chromium antimony triselenide (space group Pnma, orthorhombic), 121Sb Mössbauer spectrum by r2SCAN+rVV10 => Sb isomer shift relative to InSb -5.48 mm/s, Sb quadrupole coupling constant 7.97 mm/s, Vzz(Sb) -18.2 ×10²¹ V/m², EFG asymmetry parameter η at the Sb site 0.14
CrMnRuSb (space group F-43m, cubic), 121Sb Mössbauer spectrum by r2SCAN => Sb isomer shift relative to InSb 3.18 mm/s, Sb quadrupole coupling constant 0.00 mm/s